BiCa₃Sb in Pmmn, no. 59 | r2SCAN + SOC (remark: The undoped crystal's own electrons and holes change the coefficient by 10 μV/K or more up to 10¹⁸ per cm³ at 600 K and up to 10¹⁹ at 900 K, and the second set's often at heavier doping and lower temperature too. Those values hang on the gap, and on giving electrons and holes the same relaxation time. r2SCAN usually makes a gap too narrow) | undoped Seebeck coefficient α at 600 K (scattering rate ∝ DOS): 513 uV/K | undoped Seebeck coefficient α at 900 K (scattering rate ∝ DOS): 310 uV/K
Nd₄N₂Se₃ in C2/c, no. 15, at T = 300 K | r²SCAN | lattice thermal conductivity: 2.0 W m⁻¹ K⁻¹ | phonon thermal conductivity of the isotopically pure crystal: 2.0 W m⁻¹ K⁻¹ | phonon thermal conductivity for a grain size of 100 nm: 1.5 W m⁻¹ K⁻¹ | lattice thermal diffusivity: 1.3 mm²/s | ρc_v: 1.55 MJ/(m³ K) | heat-capacity-weighted phonon–phonon linewidth in per cent of frequency: 1.5
CrTi4Se8 in R-3m | r²SCAN | N(EF): 0.47 per eV per atom
AlGaMgO₄ in Imma, no. 74 | PBEsol (remark: without LO-TO splitting) | highest-frequency Γ mode without LO–TO splitting: 707 cm-1
vacancy-ordered double perovskite PdRb₂Cl₆, at T = 300 K | r2SCAN+rVV10 | lattice thermal conductivity: 0.97 W m⁻¹ K⁻¹ | phonon thermal conductivity of the isotopically pure crystal: 0.98 W m⁻¹ K⁻¹ | phonon thermal conductivity for a grain size of 100 nm: 0.85 W m⁻¹ K⁻¹ | lattice thermal diffusivity: 0.65 mm²/s | ρc_v: 1.50 MJ/(m³ K) | heat-capacity-weighted phonon–phonon linewidth in per cent of frequency: 5.3
Pd₅Fe₃ in Cmmm, no. 65 | r²SCAN | G: 66 GPa | modulus of elasticity in tension: 176 GPa
GaFeY in C2/m, no. 12 | r²SCAN | magnitude of the Ga quadrupole coupling constant: 35.5 MHz | highest pure quadrupole resonance frequency of gallium: 18.8 MHz
AlTa₃ in Cmcm, no. 63 | rSCAN | formation energy per atom: -0.19 eV per atom [measured: AlTa3 (phase not stated): formation enthalpy -37.2 kJ/mol, or -0.0964 eV/atom (298 K, Knudsen effusion mass spectrometry)]
Pd₆Mn₂B in P4/mmm, no. 123 | r²SCAN | formation energy per atom: -0.39 eV per atom
AlFe₄Si₃ in P4/mmm, no. 123, (113) face, nonmagnetic calculation | r²SCAN | surface energy γ: 2.73 J/m2
rutile TiO2 in P42/mnm, F on O's site next to Nb on Ti's site | HSE06 (remark: sensitive to the host's soft mode) | Eb (Fermi level at the host's own trapped hole's level, positive if bound): -0.17 eV | Eb (EF at midgap, positive if bound): -0.17 eV | Eb (Fermi level at the host's own trapped electron's level, positive if bound): -0.13 eV | Eb (neutral defects, positive if bound): -0.13 eV
MgRbSbCl₆ in P312, no. 149 | r²SCAN | lowest q = 0 optical phonon frequency ν_opt (minus sign if imaginary): 27.72 cm-1 | average electronic part of the relative permittivity: 2.869 | directionally averaged long-wavelength refractive index: 1.694 | signed birefringence (nε − nω): -0.151
Cs3HfF8 in I-42m | r²SCAN | DOS at the Fermi level (SOC included): 0.86 per eV per atom
Lu₂Ba₃Se₆ in I4/mmm, no. 139 | r²SCAN | harmonic mean of the directional hole effective masses: 0.564 m_e | median of the energy distribution of optical transitions: 5.653 eV
Tl₂CuSe₂O₆ in C2/m, no. 12 | HSE06 | theoretical min. direct gap: 2.87 eV | bandgap calculated with spin–orbit coupling (SOC): 2.82 eV
MnGeO₂ in P2₁, no. 4 | r2SCAN+U+rVV10 | hull distance: 197 meV atom⁻¹ | ρ: 5.11 g/cm3